Simulation summary

Lu2AsBi (R-3m) by r²SCAN → unit cell volume (hexagonal axes) 313.1 Å³, number of atoms in the cell 12
KNaHOCl (Pm) by MACE-MPA-0 (machine-learned potential) → unit cell volume 191.4 Å³, number of formula units Z 2
Mg2SiGeAs4 (I-4) by MACE-MPA-0 (machine-learned potential) → unit cell volume 396.4 Å³, number of formula units Z 2
galena (lead sulfide) (Fm-3m) by GGA-PBEsol → unit cell volume 204.8 Å³, number of atoms in the cell 8
La2RhTe (R-3m) by PET-OMat-S (machine-learned potential) → unit cell volume (hexagonal axes) 365.5 Å³, number of atoms in the cell 12, volume per atom 30.46 Å³
Sr8Sb3As (Amm2) by r²SCAN → unit cell volume (24 atoms) 880.2 Å³
Sr3AlSb3 (Cmce) by r2SCAN+rVV10 → unit cell volume 1907 Å³, number of atoms in the cell 56
Zn2InSb2 (I4/mmm) by GGA-PBEsol → unit cell volume 237.0 Å³, number of atoms in the cell 10, volume per atom 23.70 Å³
Hf4SiN3 (P63/mmc) by r²SCAN → unit cell volume (16 atoms) 210.9 Å³
CsAgO2 (C2/c) by GGA-PBEsol → unit cell volume 383.4 Å³, number of atoms in the cell 16
ilmenite-type ZnGeO3 (R-3) by r2SCAN+rVV10 → unit cell volume (hexagonal axes) 293.4 Å³, number of formula units Z 6
BePbN2 (I-42d) by HSE → unit cell volume (Z = 4) 187.2 Å³, volume per atom 11.70 Å³
K2Cr2GeSe6 (C2/m) by r2SCAN+rVV10 → unit cell volume (22 atoms) 548.0 Å³
CaMgSbH (P-6m2) by TM → unit cell volume 80.49 Å³, number of atoms in the cell 4, volume per atom 20.12 Å³
Rb2Np3ZrO12 (R-3m) by r²SCAN → unit cell volume (hexagonal axes, 54 atoms) 978.5 Å³
V5MoNi2 (P-4m2) by r²SCAN → unit cell volume 102.4 Å³, number of atoms in the cell 8, volume per atom 12.80 Å³